compound & symmetry & case & theory & result & lab value \\
\hline
Th(PO$_{4}$)I & Cmcm, #63 & - & r2SCAN+rVV10 & volume 17 Å³ per atom & - \\
NbS2ICl & P-1 & - & Boltzmann equation in r2SCAN+rVV10 & mean lattice thermal conductivity at 300 K by the Boltzmann equation in r2SCAN 4.63 W/(m K); lattice thermal conductivity in its worst direction at 300 K by the Boltzmann equation in r2SCAN 0.99 W/(m K); share of the lattice thermal conductivity that is tunnelling between modes at 300 K by the Boltzmann equation in r2SCAN 2 % & - \\
Ni$_{3}$Sn$_{2}$Te$_{2}$ & R$\bar{3}$m, #166 & - & LDA & density of states within about 0.2 eV of the Fermi level 0.693 states/eV per atom & - \\
rock-salt PbSe & Fm-3m & (001) surface, 9.2 Å film & r²SCAN & surface ionization energy 4.6 eV & - \\
Na$_{2}$TeO$_{4}$ & Imma, #74 & - & r²SCAN & calculated band gap 2.2 eV & - \\
Fe2VGa & Fm-3m & - & r²SCAN & volume 12 Å³ per atom & - \\
rock-salt TiN & - & 4.5 GPa & r²SCAN & density of states within about 0.2 eV of the Fermi level 0.401 states/eV per atom; mean Fermi velocity 7.388 10⁵ m/s; Drude plasma energy (mean over directions) 7.966 eV; resistivity times mean free path, ρλ (mean over directions) 5.947 10⁻¹⁶ Ω m² & TiN (Fm-3m) at ambient pressure: plasma energy 7 eV \\
Ba$_{3}$BiMnF$_{5}$ & R$\bar{3}$m, #166 & - & r2SCAN+U & density 5.57 g/cm³; energy above competing phases 29 meV/atom & - \\
VF4 & Pmna & - & r2SCAN+U+rVV10 & largest atomic moment 0.75 μB; magnetisation 0.00 T; lead of parallel spins over the best other order -8 meV per magnetic atom & - \\
Rb$_{2}$Hg$_{3}$Se$_{4}$ & P$\bar{1}$, #2 & - & r2SCAN+rVV10 & formation energy -0.7 eV per atom & - \\
CaBeSi & P$\bar{6}$m2, #187 & - & r2SCAN+rVV10 & magnetic moment 0.0 μB per atom & - \\
Ca2Si & Fm-3m & - & diffusion Monte Carlo on cohesion (with LDA's fixed nodes) & cohesive energy by diffusion Monte Carlo 3.26 eV per atom & - \\